DFT results

* Zr$_{3}$NiIrCuAl$_{3}$ [P$\bar{6}$, no. 174]: r²SCAN d$_{NN}$(Ni–Al) 2.46 Å, d$_{NN}$(Cu–Al) 2.68 Å, d$_{NN}$(Ir–Al) 2.71 Å, d$_{NN}$(Zr–Ir) 2.75 Å
* ordered Hf$_{0.5}$Ti$_{0.5}$Sb$_{0.5}$P$_{0.5}$ [P$\bar{3}$m1, no. 164]: r²SCAN Hf 5d projected DOS at the Fermi level (states/eV per Hf atom) 0.53, Ti 3d projected DOS at the Fermi level (states/eV per Ti atom) 0.48, Sb 5s projected DOS at the Fermi level (states/eV per Sb atom) 0.006, Sb 5p projected DOS at the Fermi level (states/eV per Sb atom) 0.053, P 3p projected DOS at the Fermi level (states/eV per P atom) 0.024
* Y9AlGe3S21 [R3]: r²SCAN number of electrons in occupied 4d states per Y atom 1.7, number of electrons in occupied 3p states per Al atom 1.7, number of electrons in occupied 4s states per Ge atom 1.2, band center ε_4s − E$_{VBM}$ of occupied Ge states -9.98 eV, number of electrons in occupied 4p states per Ge atom 2.2, number of electrons in occupied 3p states per S atom 4.7
* Rh$_{8}$Ge [I4/mmm, no. 139]: PET-OMat-S (machine-learned potential) formation energy -0.07 eV/atom
* ordered ZnSn$_{0.5}$Ge$_{0.5}$N$_{2}$ [Pmn2$_{1}$, no. 31]: r²SCAN mean on-site force constant Φ$_{ii}$ of Zn 160 N/m, mean on-site force constant Φ$_{ii}$ of Sn 361 N/m, mean on-site force constant Φ$_{ii}$ of Ge 427 N/m, mean on-site force constant Φ$_{ii}$ of N 277 N/m
* Ca$_{6}$Co$_{3}$FeO$_{12}$ [C2, no. 5]: r2SCAN+U total magnetic moment per atom 0.00 μ_B/atom
* SrEu$_{2}$V$_{2}$O$_{8}$ [R$\bar{3}$m, no. 166]: HSE06 calculated E$_{g}$ 1.68 eV
* MnPO4 [C2/c]: r2SCAN+U Bader volume averaged over Mn sites 8.3 Å^3, Bader volume averaged over P sites 2.8 Å^3, Bader volume averaged over O sites 14.3 Å^3
* Rb2PaU3O12 [R-3m]: r²SCAN Fermi-level density of states g(E$_{F}$) in the presence of SOC 0.49 per eV per atom
* Ba2Mg6ZnGa [R-3m]: r²SCAN Re(ε) at 633 nm -11, ε″(633 nm) 24
* C$_{5}$H$_{4}$Cl$_{2}$Cu$_{3}$N$_{3}$ [P2$_{1}$/m, no. 11]: r2SCAN+rVV10 energy above the convex hull 220 meV atom⁻¹, cohesion energy 4.66 eV/atom, volumetric mass density 2.97 g/cm^3
* KHgSnBr$_{5}$ [C2/c, no. 15]: r2SCAN+rVV10 d$_{NN}$(Hg–Br) 2.62 Å, d$_{NN}$(Sn–Br) 2.87 Å, d$_{NN}$(K–Br) 3.25 Å
* Ca$_{2}$MgNpO$_{6}$ [P2$_{1}$/c, no. 14]: r2SCAN+U modulus of the Np atomic spin moment with SO coupling 0.96 Bohr magnetons, spin contribution to the total magnetic moment with SOC 0.95 μB per formula unit
* Ni$_{2}$InTe$_{3}$ [P$\bar{3}$m1, no. 164]: r2SCAN+rVV10 DOS-weighted average of E − E$_{F}$ over occupied Te 5s states -11.90 eV, number of electrons in occupied 5p states per Te atom 4.2, DOS-weighted average of E − E$_{F}$ over occupied Te 5p states -3.73 eV
* Al$_{2}$Ge$_{2}$O$_{7}$(110) with an Au(111) overlayer, coincidence cell 4: r2SCAN+rVV10 (remark: this method failed a lab check: work of separation) work of separation per unit area 0.614 J/m^2
* TlTi4S8 [R-3m]: r²SCAN volumetric mass density 3.41 g/cm^3, energy relative to competing phases -2 meV atom⁻¹, cohesion energy 4.86 eV/atom, density of states at the Fermi level 0.43 per eV per atom